DFT results

DFT-r2SCAN gives orthorhombic Y$_{2}$NiAs in Amm2 a 4d-projected electron count per Y site in the occupied bands of 2.1, an yttrium 4d band centre (filled states only, Fermi level at zero) of -2.40 eV, a 3d-projected electron count per Ni site in the occupied bands of 8.9, a nickel 3d band centre (filled states only, Fermi level at zero) of -1.88 eV, a 4s-projected electron count per As site in the occupied bands of 1.5 and an arsenic 4s band centre (filled states only, Fermi level at zero) of -11.62 eV.

DFT-r2SCAN gives monoclinic Ag$_{2}$Au in C2/m a 4d-projected electron count per Ag site in the occupied bands of 9.9, a silver 4d band centre (filled states only, Fermi level at zero) of -4.68 eV, a 5d-projected electron count per Au site in the occupied bands of 9.8 and a gold 5d band centre (filled states only, Fermi level at zero) of -4.29 eV.

r2SCAN+rVV10 predicts that monoclinic Rb$_{2}$HgI$_{2}$Cl$_{2}$ in P2$_{1}$/m has a 4p-projected electron count per Rb site in the occupied bands of 6.0, an occupied Rb 4p band center relative to the valence band maximum of -9.33 eV, a 5d-projected electron count per Hg site in the occupied bands of 10, an occupied Hg 5d band center relative to the valence band maximum of -5.70 eV, a 5p-projected electron count per I site in the occupied bands of 5.5 and an occupied I 5p band center relative to the valence band maximum of -0.93 eV.

DFT-r2SCAN predicts that trigonal Cs$_{3}$K$_{2}$ScF$_{9}$ in P$\bar{3}$m1 has a 2p-projected electron count per F site in the occupied bands of 5.7 and a fluorine 2p band centre (filled states only, Fermi level at zero) of -0.97 eV.

DFT-r2SCAN gives tetragonal K$_{2}$Mg$_{5}$In$_{3}$ in I4/mmm a 3p-projected electron count per K site in the occupied bands of 6.0, a potassium 3p band centre (filled states only, Fermi level at zero) of -15.25 eV, a 5s-projected electron count per In site in the occupied bands of 1.7, an indium 5s band centre (filled states only, Fermi level at zero) of -5.35 eV, a 5p-projected electron count per In site in the occupied bands of 3.3 and an indium 5p band centre (filled states only, Fermi level at zero) of -1.69 eV.

DFT-r2SCAN gives monoclinic LaCrO4(OH) in P2_1/c a 2p-projected electron count per O site in the occupied bands of 4.7, an occupied O 2p band center relative to the valence band maximum of -2.06 eV, a 1s-projected electron count per H site in the occupied bands of 0.3 and an occupied H 1s band center relative to the valence band maximum of -4.56 eV.

r2SCAN+U predicts that monoclinic CaLa$_{2}$FeO$_{6}$ in C2/m has a 5d-projected electron count per La site in the occupied bands of 1.2, an occupied La 5d band center relative to the valence band maximum of -2.62 eV, a 4f-projected electron count per La site in the occupied bands of 0.2, an occupied La 4f band center relative to the valence band maximum of -1.80 eV, a 3d-projected electron count per Fe site in the occupied bands of 5.6 and an occupied Fe 3d band center relative to the valence band maximum of -5.68 eV.

r2SCAN+U gives trigonal CoMnPtO$_{6}$ in P$\bar{3}$1c a 2p-projected electron count per O site in the occupied bands of 4.9 and an oxygen 2p band centre (filled states only, Fermi level at zero) of -3.96 eV.

r2SCAN+rVV10 predicts that monoclinic Na$_{2}$Tl$_{2}$Se$_{3}$ in C2/m has a 6s-projected electron count per Tl site in the occupied bands of 1.6, an occupied Tl 6s band center relative to the valence band maximum of -5.37 eV, a 6p-projected electron count per Tl site in the occupied bands of 1.3, a 4p-projected electron count per Se site in the occupied bands of 4.7 and an occupied Se 4p band center relative to the valence band maximum of -2.08 eV.

DFT-r2SCAN predicts that hexagonal Hf$_{3}$Mn$_{2}$In$_{3}$ in P$\bar{6}$2m has a 5p-projected electron count per In site in the occupied bands of 2.3 and an indium 5p band centre (filled states only, Fermi level at zero) of -3.07 eV.

DFT-r2SCAN gives orthorhombic ScCuAl$_{4}$ in Cmcm a 3d-projected electron count per Sc site in the occupied bands of 2.0, a scandium 3d band centre (filled states only, Fermi level at zero) of -2.06 eV, a 3d-projected electron count per Cu site in the occupied bands of 9.7, a copper 3d band centre (filled states only, Fermi level at zero) of -4.73 eV, a 3p-projected electron count per Al site in the occupied bands of 2.3 and an aluminum 3p band centre (filled states only, Fermi level at zero) of -3.97 eV.

DFT-r2SCAN gives ScZrIn2 in P4/mmm a 3d-projected electron count per Sc site in the occupied bands of 1.9, a scandium 3d band centre (filled states only, Fermi level at zero) of -1.39 eV, a 4d-projected electron count per Zr site in the occupied bands of 3.1, a zirconium 4d band centre (filled states only, Fermi level at zero) of -1.56 eV, a 5s-projected electron count per In site in the occupied bands of 1.1 and an indium 5s band centre (filled states only, Fermi level at zero) of -6.03 eV.

r2SCAN+rVV10 gives monoclinic In$_{3}$Sn$_{2}$GeTe$_{6}$ in C2/m a 5s-projected electron count per In site in the occupied bands of 1.5, an indium 5s band centre (filled states only, Fermi level at zero) of -4.63 eV, a 5p-projected electron count per In site in the occupied bands of 1.6, a 5s-projected electron count per Sn site in the occupied bands of 1.8, a tin 5s band centre (filled states only, Fermi level at zero) of -6.37 eV and a 5p-projected electron count per Sn site in the occupied bands of 2.0.

DFT-r2SCAN gives Pd3Cu2Zn4 in C2/m a 4d-projected electron count per Pd site in the occupied bands of 9.6, a palladium 4d band centre (filled states only, Fermi level at zero) of -3.20 eV, a 3d-projected electron count per Cu site in the occupied bands of 9.8, a copper 3d band centre (filled states only, Fermi level at zero) of -2.97 eV, a 3d-projected electron count per Zn site in the occupied bands of 10 and a zinc 3d band centre (filled states only, Fermi level at zero) of -7.53 eV.

DFT-r2SCAN predicts that rhombohedral CrMnNi$_{4}$Sn$_{2}$ in R$\bar{3}$m has a 3d-projected electron count per Cr site in the occupied bands of 5.1, a chromium 3d band centre (filled states only, Fermi level at zero) of -1.87 eV, a 3d-projected electron count per Mn site in the occupied bands of 5.6, a manganese 3d band centre (filled states only, Fermi level at zero) of -3.07 eV, a 3d-projected electron count per Ni site in the occupied bands of 9.0 and a nickel 3d band centre (filled states only, Fermi level at zero) of -2.07 eV.

DFT-r2SCAN gives trigonal ScZr$_{3}$Zn$_{8}$ in P3m1 a 3d-projected electron count per Sc site in the occupied bands of 2.2, a scandium 3d band centre (filled states only, Fermi level at zero) of -1.24 eV, a 4d-projected electron count per Zr site in the occupied bands of 3.6, a zirconium 4d band centre (filled states only, Fermi level at zero) of -1.55 eV, a 3d-projected electron count per Zn site in the occupied bands of 9.9 and a zinc 3d band centre (filled states only, Fermi level at zero) of -7.33 eV.

DFT-r2SCAN predicts that orthorhombic PbPdP$_{2}$O$_{7}$ in Pnma has a 3p-projected electron count per P site in the occupied bands of 1.1, an occupied P 3p band center relative to the valence band maximum of -7.33 eV, a 2p-projected electron count per O site in the occupied bands of 5.0 and an occupied O 2p band center relative to the valence band maximum of -5.05 eV.

DFT-r2SCAN predicts that tetragonal NbCu$_{2}$Zn in P4/mmm has a 4d-projected electron count per Nb site in the occupied bands of 4.5, a niobium 4d band centre (filled states only, Fermi level at zero) of -2.19 eV, a 3d-projected electron count per Cu site in the occupied bands of 9.7, a copper 3d band centre (filled states only, Fermi level at zero) of -3.36 eV, a 3d-projected electron count per Zn site in the occupied bands of 10 and a zinc 3d band centre (filled states only, Fermi level at zero) of -7.67 eV.

DFT-r2SCAN gives Ba2NiSi3 in P-62m a 5p-projected electron count per Ba site in the occupied bands of 6.0, a barium 5p band centre (filled states only, Fermi level at zero) of -14.10 eV, a 3d-projected electron count per Ni site in the occupied bands of 8.9, a nickel 3d band centre (filled states only, Fermi level at zero) of -2.12 eV, a 3p-projected electron count per Si site in the occupied bands of 3.4 and a silicon 3p band centre (filled states only, Fermi level at zero) of -2.90 eV.

DFT-r2SCAN gives Fr2RbPbF6 in Fm-3m a 4p-projected electron count per Rb site in the occupied bands of 6.0, an occupied Rb 4p band center relative to the valence band maximum of -9.41 eV, a 6s-projected electron count per Pb site in the occupied bands of 1.4, an occupied Pb 6s band center relative to the valence band maximum of -5.87 eV, a 6p-projected electron count per Pb site in the occupied bands of 0.7 and an occupied Pb 6p band center relative to the valence band maximum of -4.72 eV.

DFT-r2SCAN predicts that tetragonal Ti$_{3}$TaRu$_{2}$ in P4/mmm has a 3d-projected electron count per Ti site in the occupied bands of 2.8, a titanium 3d band centre (filled states only, Fermi level at zero) of -2.12 eV, a 5d-projected electron count per Ta site in the occupied bands of 4.1, a tantalum 5d band centre (filled states only, Fermi level at zero) of -1.76 eV, a 4d-projected electron count per Ru site in the occupied bands of 7.4 and a ruthenium 4d band centre (filled states only, Fermi level at zero) of -2.84 eV.

r2SCAN+U gives monoclinic Fe$_{3}$(HPO$_{4}$)$_{4}$·4H$_{2}$O in P2$_{1}$/c a 3d-projected electron count per Fe site in the occupied bands of 5.8, an occupied Fe 3d band center relative to the valence band maximum of -5.76 eV, a 1s-projected electron count per H site in the occupied bands of 0.4, an occupied H 1s band center relative to the valence band maximum of -8.67 eV, a 3p-projected electron count per P site in the occupied bands of 1.1 and an occupied P 3p band center relative to the valence band maximum of -6.74 eV.

DFT-r2SCAN predicts that rhombohedral ScPd$_{3}$Au$_{3}$ in R$\bar{3}$ has a 3d-projected electron count per Sc site in the occupied bands of 1.7, a scandium 3d band centre (filled states only, Fermi level at zero) of -2.98 eV, a 4d-projected electron count per Pd site in the occupied bands of 9.4, a palladium 4d band centre (filled states only, Fermi level at zero) of -2.64 eV, a 5d-projected electron count per Au site in the occupied bands of 9.7 and a gold 5d band centre (filled states only, Fermi level at zero) of -4.54 eV.

DFT-r2SCAN gives triclinic MnPd$_{3}$As$_{2}$ in P$\bar{1}$ a 3d-projected electron count per Mn site in the occupied bands of 5.6, a manganese 3d band centre (filled states only, Fermi level at zero) of -3.13 eV, a 4d-projected electron count per Pd site in the occupied bands of 9.2, a palladium 4d band centre (filled states only, Fermi level at zero) of -3.18 eV, a 4s-projected electron count per As site in the occupied bands of 1.7 and an arsenic 4s band centre (filled states only, Fermi level at zero) of -11.50 eV.

DFT-r2SCAN predicts that tetragonal Pd$_{15}$AgSn$_{4}$ in P4/mmm has a 5p-projected electron count per Sn site in the occupied bands of 2.4 and a tin 5p band centre (filled states only, Fermi level at zero) of -4.24 eV.

DFT-r2SCAN gives Zr4AgIn5 in P4/mmm a 5p-projected electron count per In site in the occupied bands of 2.3 and an indium 5p band centre (filled states only, Fermi level at zero) of -3.01 eV.

DFT-r2SCAN predicts that tetragonal Ag$_{6}$(BO$_{4}$)(SO$_{4}$) in I4$_{1}$/amd has a 2p-projected electron count per O site in the occupied bands of 4.9 and an oxygen 2p band centre (filled states only, Fermi level at zero) of -4.41 eV.

DFT-r2SCAN predicts that V4Mn5Ga in P4/mmm has a 4p-projected electron count per Ga site in the occupied bands of 2.7 and a gallium 4p band centre (filled states only, Fermi level at zero) of -3.81 eV.

r2SCAN+U+rVV10 predicts that FrFe2Br8 in C2/m has a 3d-projected electron count per Fe site in the occupied bands of 5.9, an iron 3d band centre (filled states only, Fermi level at zero) of -5.46 eV, a 4p-projected electron count per Br site in the occupied bands of 5.4 and a bromine 4p band centre (filled states only, Fermi level at zero) of -1.47 eV.

r2SCAN+rVV10 gives triclinic C$_{14}$H$_{20}$BClFeOSn in P$\bar{1}$ a 3d-projected electron count per Fe site in the occupied bands of 6.7, an occupied Fe 3d band center relative to the valence band maximum of -0.55 eV, a 5s-projected electron count per Sn site in the occupied bands of 1.1, an occupied Sn 5s band center relative to the valence band maximum of -7.89 eV, a 5p-projected electron count per Sn site in the occupied bands of 1.4 and an occupied Sn 5p band center relative to the valence band maximum of -3.47 eV.

DFT-r2SCAN predicts that C1b MnCoSb has a 3d-projected electron count per Mn site in the occupied bands of 5.6, a manganese 3d band centre (filled states only, Fermi level at zero) of -2.82 eV, a 3d-projected electron count per Co site in the occupied bands of 8.1, a cobalt 3d band centre (filled states only, Fermi level at zero) of -1.69 eV, a 5s-projected electron count per Sb site in the occupied bands of 1.6 and an antimony 5s band centre (filled states only, Fermi level at zero) of -10.13 eV.

DFT-r2SCAN gives orthorhombic Rb(H$_{2}$SeO$_{3}$)(HSeO$_{3}$) in P2$_{1}$2$_{1}$2$_{1}$ a 2p-projected electron count per O site in the occupied bands of 4.9 and an occupied O 2p band center relative to the valence band maximum of -2.94 eV.